When tetragonal HfCo2Si2 (I4/mmm) is calculated with DFT-r2SCAN, the rigidity modulus is 123 GPa, the elastic modulus is 308 GPa, the ν is 0.25, the ρ is 8.96 g cm⁻³, the modulus of hydrostatic compression is 207 GPa and the Ranganathan–Ostoja-Starzewski anisotropy index is 0.07.

When tetragonal Cs2PdI2Br4 (I4/mmm) is calculated with r²SCAN+rVV10, the Cs RMS displacement per axis at 298 K is 0.180 Å, the Pd RMS displacement per axis at 298 K is 0.127 Å, the I RMS displacement per axis at 298 K is 0.162 Å and the Br RMS displacement per axis at 298 K is 0.158 Å.

When Sc vacancy in CaSc2TiO6 (R3) (site 3a at 0 0 0.72) is calculated with r²SCAN with HSE06 band edges (remark: further charges may be stable), the transition level ε(3+/2+) measured from the VBM is 0.46 eV, the transition level ε(3+/2+) measured down from the CBM is 4.75 eV, the transition level ε(2+/+) measured from the VBM is 0.95 eV, the transition level ε(2+/+) measured down from the CBM is 4.26 eV, the transition level ε(+/0) measured from the VBM is 1.14 eV and the transition level ε(+/0) measured down from the CBM is 4.06 eV.

We ran DFT-r2SCAN on monoclinic IrSb2 (P2_1/c) and found that its largest phonon frequency in the Brillouin zone is 234 cm⁻¹, its DOS-weighted average phonon frequency ωav is 151 cm⁻¹, its TD derived from the average phonon frequency is 290 K, its widest phononic band gap is 0 cm⁻¹, its vibrational energy at 0 K is 28.1 meV per atom and its heat capacity per unit mass at constant volume and 298 K is 0.164 kJ/(kg K).

We ran DFT-r2SCAN on triclinic CuNiSe2 (P-1) and found that its elastic stiffness constant C44 is 31.6 GPa, its elastic stiffness constant C55 is 34.7 GPa, its elastic stiffness constant C66 is 26.5 GPa, its elastic stiffness constant C14 is 9.5 GPa, its elastic stiffness constant C15 is -2.7 GPa and its elastic stiffness constant C16 is -4.6 GPa.

When tetragonal SrIr2Ga2B (P4/mmm) is calculated with DFT-r2SCAN, the cell volume per atom is 16.9 Å^3/atom.

When rhombohedral ordered InAs0.2Sb0.8 (R3m) (+3% equibiaxial strain in (0001)) is calculated with DFT-PBEsol, the cell volume per atom is 34.7 Å^3/atom.

When orthorhombic Mn5Sb (Cmmm) is calculated with DFT-r2SCAN, the calculated SOC-corrected band gap is 0.00 eV.

When orthorhombic HfTi2O (Cmmm) is calculated with PBEsol + SOC, the temperature coefficient of resistivity at room temperature is 0.40 % per K, the resistivity ρ at T = 77 K is 2.4 μΩ·cm, the ρ_wire (8 nm, 300 K, best of three axes) is 27 μΩ·cm, the current-weighted average electron MFP ⟨ℓ⟩ at room temperature is 7.5 nm, the Drude scattering time τ at room temperature is 17 fs and the κe (Wiedemann–Franz, 300 K) is 32 W m⁻¹ K⁻¹.

We ran DFT-r2SCAN on Hf3ZrCo2 (Fmm2) and found that its magnitude of e²qQ/h at the Co site is 22.1 MHz and its maximum cobalt nuclear quadrupole resonance (NQR) frequency is 4.73 MHz.

We ran PET-OMat-S (machine-learned potential) on orthorhombic TaPb2 (Fddd) (ε_[010] = +2%, uniaxial) and found that its total energy per atom referenced to zero strain is 3.436 meV per atom and its axial stress under uniaxial loading (tensile positive) is 2.143 GPa.

We ran WC on Pd2CdIn5 (Amm2) (at 1 GPa) and found that its density of states within about 0.2 eV of the Fermi energy is 0.343 states/eV per atom.

When interstitial Na in rutile TiO2 (P42/mnm) (in the growth that favours it most) is calculated with r²SCAN with HSE06 band edges (remark: further charges may be stable), the formation energy E_f of the defect with charge +1 for a Fermi level at the top of the valence band is -0.07 eV and the formation energy E_f of the defect with charge 0 for a Fermi level at the top of the valence band is 3.16 eV.

We ran DFT-r2SCAN on orthorhombic IrB2 (Pmmn) and found that its ρ is 12.43 g cm⁻³, its decomposition energy (negative if stable) is 59 meV per atom, its cohesive energy per atom is 6.62 eV per atom and its density of states at the Fermi level is 0.26 per eV per atom.

When tetragonal Co2CuSi2 (P4/mbm) is calculated with DFT-r2SCAN, the imaginary part of the dielectric constant due to interband transitions at 0.5 eV is 56, the imaginary part of the dielectric constant due to interband transitions at 0.75 eV is 31, the imaginary part of the dielectric constant due to interband transitions at 1 eV is 23, the imaginary part of the dielectric constant due to interband transitions at 1.25 eV is 19, the imaginary part of the dielectric constant due to interband transitions at 1.5 eV is 16 and the imaginary part of the dielectric constant due to interband transitions at 2 eV is 17.

When monoclinic Ga2Te3 (P2_1/c) is calculated with r²SCAN+rVV10, the conduction-band mass along the layers is 1.1 m_0, the electron effective mass for density of states calculations is 2.1 m_0, the effective DOS Nc (T = 300 K) is 7.4e+19 cm⁻³, the E_CB2 − E_CB1 is 0.00 eV, the effective mass of holes is 0.70 m_0 and the effective hole mass in the layer plane is 0.50 m_0. In experiments on Ga2Te3 (α, cubic, F-43m), the hole mass is 0.23 m_e.

When Pm-3m RuAl(110) on P-3m1 Ti2O(0001) is calculated with r²SCAN+rVV10, the work of separation W_sep is 5.21 J/m², the shortest interatomic distance across the interface is 2.32 Å and the work function difference (RuAl minus Ti2O) is 0.115 eV.

We ran DFT-r2SCAN on HoCo2In (Pmma) (remark: 4f moments left out; the magnetic order is undecided) and found that its maximum on-site magnetic moment is 1.89 μ_B, its magnetisation μ0M is 0.00 T, its magnitude of the spin polarisation of the Fermi-level density of states is 0.00 % and its energetic preference for ferromagnetism over the lowest-lying alternative ordering is -2 meV per magnetic atom.

When zinc-blende MgSe (F-43m) (+2.4% equibiaxial strain in (001)) is calculated with HSE12, the calculated minimum direct band gap is 3.778 eV. Measurements on unstrained MgSe (zincblende, F-43m) find a band gap of 4.0 eV.

We ran sX-LDA on orthorhombic BaSI (Immm) and found that its calculated minimum direct band gap is 2.807 eV.

When I-42d CuGaS2(110) on F-43m ZnS(110) is calculated with r²SCAN+rVV10 (remark: this method missed its lab check), the conduction band lineup (CuGaS2 measured from ZnS) is -0.28 eV.

When orthorhombic DyWO4 (Cmmm) is calculated with DFT-r2SCAN, the formation energy from the elements is -2.81 eV per atom.

When cubic NaK3ZrSe4 (P-43m) is calculated with DFT-r2SCAN, the lowest ω_opt(Γ) (< 0 if imaginary) is -64.55 cm⁻¹, the relative permittivity εr (electronic contribution, averaged over directions) is 2.583, the static refractive index n(0) averaged over directions is 1.607 and the birefringence (ne − no) is 0.000.

We ran DFT (LDA) on cubic ScCu5 (F-43m) and found that its cell volume per atom is 12.5 Å^3/atom.